## ordered Ba1.5Sr0.5SnO3 (space group P-3m1)
DFT (r2SCAN) results
electron effective mass: 0.65 m_e

## BaO8TeV2 (space group P21/c), oxygen-site vacancy, Wyckoff site 4e at 0.37, 0.54, 0.95, growth conditions giving the lowest defect formation energy
r2SCAN with HSE06 band edges results
remark: further charges may be stable
defect formation energy ΔH_D,q (q = +2, E_F = E_V): -2.94 eV
defect formation energy ΔH_D,q (q = +1, E_F = E_V): -0.57 eV

## ScSi2Y (space group Amm2)
DFT (r2SCAN) results
lowest Γ-point phonon frequency excluding acoustic modes (imaginary reported as negative): 173.6 cm⁻¹

## ordered KMgSb0.5As0.5 (space group P4mm)
r2SCAN+rVV10 results
m*_DOS (electrons): 0.21 m_e
effective DOS N_c (T = 300 K): 2.5e+18 cm^-3
spacing of the two lowest CBs: 0.35 eV
m_h: 0.65 m_e
DOS effective mass m*_DOS (holes): 3.4 m_e
effective DOS N_v (T = 300 K): 1.5e+20 cm^-3

## Al2CaO4 (space group P63), absolute temperature 300 K
DFT (r2SCAN) results
phonon frequency below which 50% of the heat is carried: 71 cm⁻¹
phonon frequency below which 90% of the heat is carried: 280 cm⁻¹

## As2BaMgSr (space group Cmc21)
DFT (r2SCAN) results
refractive index for light polarized along the a axis: 2.833
n_b: 2.755
n (E ∥ c): 2.820

## Ag2I4MoO14 (space group C2/c)
r2SCAN + SOC results
SOC-induced valence-band spin splitting: 0.00 meV
coefficient α of the SOC-induced valence-band spin splitting: 0.00 eV Å
CB spin splitting: 0.00 meV
SOC-induced spin-splitting parameter α (conduction band): 0.00 eV Å

## HfSe3 (space group P21/m), under biaxial strain of -1.5% in the (001) plane, other dimensions fixed
rVV10 results
lowest Γ-point phonon frequency excluding acoustic modes (imaginary reported as negative): 41.77 cm⁻¹